Zn3Sb4O6F6(310) [I-43m] (F (out of O2F2) termination above O (out of O2F2), Sb, Zn2F2, Sb, OF2 (out of O2F2) and ZnO2 and, on the other side, O (out of O2F2) termination above Sb, Sb, OF2 (out of O2F2), ZnO2, O2F (out of O2F2) and Sb) was studied in r2SCAN meta-GGA, where its average surface formation energy equals 0.51 J/m², its filled surface-state level above Ev equals 0.45 eV and its half the trace of the mean surface stress tensor (tensile positive) equals 0.7 N/m. magnesium iron ruthenium oxide (Mg2FeRuO6) [R3] was studied in r²SCAN+U and HSE06, where its effective e33 along the optimum direction equals 1.44 C/m2, its effective d33 along the optimum direction equals 7.4 pC/N, its maximum shear piezoelectric response d_shear equals 14.5 pC/N, its hydrostatic charge coefficient dh (absolute value) equals 3.5 pC/N, its largest longitudinal piezoelectric voltage constant equals 39.4 mV m/N and its square of the maximum thickness-mode electromechanical coupling factor equals 4.0 %.